Calculated properties

crystal & space group & theory & result \\
\hline
Sr3In2SnGe & Imm2 & GGA-PBEsol & cell volume (Z = 2) 439.0 Å³ \\
Pb3Zr2SnO9 & Cm & r2SCAN meta-GGA & cell volume 433.1 Å³; number of atoms in the cell 30 \\
KNa2AsO4 & I-42m & DFT-LDA & cell volume 225.8 Å³; number of formula units Z 2 \\
CdPSeS2 & C2/m & HSE06+D3 & cell volume 478.5 Å³; number of formula units Z 4 \\
Co3In2Sn & P6/mmm & r2SCAN meta-GGA & cell volume 105.7 Å³; number of formula units Z 1 \\
SrLiP & P63/mmc & HSE06 hybrid DFT & cell volume 132.4 Å³; number of formula units Z 2 \\
PrAgGa & Imm2 & r2SCAN meta-GGA & cell volume (12 atoms) 274.0 Å³; volume per atom 22.83 Å³ \\
EuAgIn & Imm2 & r2SCAN meta-GGA & cell volume 313.7 Å³; number of atoms in the cell 12 \\
K2Sn2PSb & P3m1 & rev-vdW-DF2 & cell volume 202.1 Å³; number of formula units Z 1 \\
RuPtGeSi & P21 & PET-OMat-S (machine-learned potential) & cell volume (Z = 2) 115.1 Å³ \\
Y2Ir3Ga9 & Cmcm & r2SCAN meta-GGA & cell volume 924.6 Å³; number of atoms in the cell 56 \\
Na2CdSTe & Cm & r2SCAN meta-GGA & cell volume (Z = 2) 263.7 Å³ \\
RbCsMgCl4 & I4mm & r2SCAN meta-GGA & cell volume (Z = 2) 424.5 Å³ \\
ZrTa3Cr8 & P-4m2 & GGA-PBEsol & cell volume (Z = 1) 164.5 Å³; volume per atom 13.71 Å³ \\
Al2CO (aluminium monoxycarbide) & P-6m2 & GGA-PBEsol & cell volume (4 atoms) 42.00 Å³ \\
Zn2GeO4 & R-3 & GGA-PBE & cell volume (hexagonal axes) 1746 Å³; number of formula units Z 18; volume per atom 13.86 Å³ \\
Sr4GaNbO8 & P21/c & r2SCAN meta-GGA & cell volume 829.9 Å³; number of atoms in the cell 56 \\
Mg2La2Ag2Si3Ge & C2 & SevenNet-0 (machine-learned potential) & cell volume 414.6 Å³; number of formula units Z 2; volume per atom 20.73 Å³ \\
Zn6S5Se & P31m & GGA-PBEsol & cell volume 236.6 Å³; number of atoms in the cell 12 \\
Mg2PbGe3Sn2Se8 & C2/m & r2SCAN meta-GGA & cell volume (Z = 2) 771.0 Å³; volume per atom 24.09 Å³ \\
4H-SnSe2 & P63mc & HSE06+D3 & cell volume (6 atoms) 147.8 Å³ \\
Sn2BiSbSeS4 & Cm & PET-OMAD-S+D3(BJ) (machine-learned potential) & cell volume 439.4 Å³; number of atoms in the cell 18 \\
Mn22NiC6 & Fm-3m & r2SCAN meta-GGA & cell volume 1223 Å³; number of atoms in the cell 116; volume per atom 10.54 Å³ \\
LaPd2Ga3 & P6/mmm & r2SCAN meta-GGA & cell volume (6 atoms) 110.0 Å³; volume per atom 18.33 Å³ \\